First-principles data

C6H10 [P-1] by r2SCAN+rVV10 => VB1–VB2 splitting 0.28 eV
TiRhCuGa [F-43m, No. 216], +2.4% biaxial (111) strain at constant perpendicular cell length by PET-OMat-S (machine-learned potential) => softest optical mode frequency at q = 0 (negative if unstable) 76.50 cm⁻¹